NbW2Ta2 (space group I4mm, tetragonal) by HSE06 → theoretical band-gap energy 0.00 eV